Computed values

At the PBEsol level, KCdCl₂Br (space group P4/mmm, No. 123) shows a theoretical direct gap Eg,dir of 2.021 eV.
At the AK13 level, barium calcium zinc antimonide (BaCaZnSb₂) (space group Cmc2₁, No. 36) shows a theoretical direct gap Eg,dir of 1.021 eV.